Within SevenNet-0 (machine-learned potential), C<sub>5</sub>NbTa<sub>4</sub> in R-3m is found to have a cell volume (hexagonal axes) of 339.1 Å³ and a number of formula units Z of 3.

CsLaTe<sub>4</sub> in P4/nbm was studied in DFT-PBE, where its cell volume (12 atoms) equals 484.8 Å³.

HgZnSiS4 in I-4 was studied in PW91, where its cell volume (Z = 2) equals 327.2 Å³.

Within r²SCAN+U, LaNaO<sub>6</sub>V<sub>2</sub> in P4mm is found to have a cell volume of 111.8 Å³ and a number of atoms in the cell of 10.

Within DFT-PBEsol, AsGa<sub>3</sub>P<sub>2</sub> in P3m1 is found to have a cell volume (Z = 1) of 125.5 Å³ and a volume per atom of 20.91 Å³.

Within DFT-r2SCAN, KOsBeH7 in P4122 is found to have a cell volume (Z = 4) of 441.2 Å³.

B<sub>4</sub>TaW<sub>2</sub> in Immm was studied in DFT-PBEsol, where its cell volume equals 136.4 Å³, its number of atoms in the cell equals 14 and its volume per atom equals 9.744 Å³.

ordered PbS<sub>0.25</sub>Te<sub>0.75</sub> in R-3m was studied in PET-MAD-S 1.6 (machine-learned potential), where its cell volume (hexagonal axes) equals 1576 Å³ and its number of atoms in the cell equals 48.

Within DFT-r2SCAN, CoHf<sub>6</sub>Zn<sub>5</sub> in Immm is found to have a cell volume of 417.8 Å³ and a number of atoms in the cell of 24.

Ba3RuS6 in R-3c was studied in DFT-PBEsol, where its cell volume (hexagonal axes, Z = 6) equals 1595 Å³ and its volume per atom equals 26.58 Å³.

Within DFT-r2SCAN, B<sub>4</sub>BeNi<sub>4</sub> in C2/m is found to have a cell volume (18 atoms) of 141.1 Å³.

Ag<sub>4</sub>CdN<sub>2</sub> in R-3m was studied in PET-OMAD-S (machine-learned potential), where its cell volume (hexagonal axes) equals 340.6 Å³, its number of formula units Z equals 3 and its volume per atom equals 16.22 Å³.